(VO)2(PO4)2·H2O (space group P-1) was studied in r2SCAN+U+rVV10, where its cell volume equals 416.8 Å³ and its number of formula units Z equals 2.